DFT results

Calculations on Pd<sub>3</sub>NiTiHf<sub>2</sub>As<sub>4</sub> (Pm, #6) with r2SCAN yield an average volume of hafnium atoms by Bader partitioning of 13.5 Å³, an average volume of titanium atoms by Bader partitioning of 10.7 Å³, an average volume of nickel atoms by Bader partitioning of 12.8 Å³, an average volume of palladium atoms by Bader partitioning of 17.8 Å³ and an average volume of arsenic atoms by Bader partitioning of 20.5 Å³.
With r2SCAN, we obtain for EuLiP<sub>3</sub>O<sub>9</sub> (P-1, #2) an average volume of lithium atoms by Bader partitioning of 3.4 Å³, an average volume of europium atoms by Bader partitioning of 18.0 Å³, an average volume of phosphorus atoms by Bader partitioning of 2.9 Å³ and an average volume of oxygen atoms by Bader partitioning of 16.1 Å³.